Computed values

We ran PET-OMAD-S (machine-learned potential) on CaZnW<sub>2</sub>O<sub>8</sub> [No. 3] and found that its cell volume (12 atoms) is 143.3 Å³.
When MgS (magnesium sulfide) [No. 186] is calculated with MACE-MPA-0+D3(BJ) (machine-learned potential), the cell volume (12 atoms) is 268.6 Å³.
When Mn3(SeO3)4 [P21/c] is calculated with r2SCAN+U+rVV10, the cell volume (76 atoms) is 1043 Å³.
When Fe<sub>2</sub>NiPb [No. 123] is calculated with WC, the cell volume is 56.65 Å³ and the number of atoms in the cell is 4.